Simulation summary

Q: What does SCAN give for Cs26Al2P6Te7 (No. 147)?
A: The unit cell volume (41 atoms) is 1932 Å³.

Task: estimate the r²SCAN result for Re4CoB (rhenium cobalt boride) (No. 97).
Answer: unit cell volume (12 atoms) 148.1 Å³

Q: What does r²SCAN give for Mn2SnO6 (P42/mnm)?
A: The unit cell volume (Z = 2) is 182.5 Å³ and the volume per atom is 10.14 Å³.

Task: estimate the r²SCAN result for InNa3Se2 (Pmmm) (remark: doubtful: the k-mesh, or the interpolation on it, may be too coarse).
Answer: unit cell volume (Z = 1) 188.9 Å³

Task: estimate the r²SCAN result for Ta4Nb2C5 (tantalum niobium carbide) (No. 12).
Answer: unit cell volume 264.9 Å³, number of atoms in the cell 22 and volume per atom 12.04 Å³

Q: What does r2SCAN0 give for CsB2F7 (P1)?
A: The unit cell volume (Z = 1) is 167.6 Å³ and the volume per atom is 16.76 Å³.

Task: estimate the SevenNet-l3i5 (machine-learned potential) result for CsFeI3 (cesium iron iodide) (No. 12).
Answer: unit cell volume 986.8 Å³ and number of atoms in the cell 20

Q: What does r²SCAN give for CsScC2S6 (No. 148)?
A: The unit cell volume (hexagonal axes) is 797.9 Å³ and the number of atoms in the cell is 30.

Task: estimate the DFT-LDA result for GeBi4Te7 (P-3m1).
Answer: unit cell volume 373.3 Å³ and number of atoms in the cell 12

Q: What does r2SCAN+rVV10 give for ordered Sn0.25Ge0.375Si0.375 (No. 8)?
A: The unit cell volume is 387.6 Å³ and the number of atoms in the cell is 16.

Q: What does r2SCAN+D4 give for V2Mo3Te10 (vanadium molybdenum telluride) (No. 12)?
A: The unit cell volume is 773.7 Å³, the number of formula units Z is 2 and the volume per atom is 25.79 Å³.

Task: estimate the r²SCAN result for magnesium tetraphosphide (MgP4) (No. 15).
Answer: unit cell volume (Z = 8) 788.8 Å³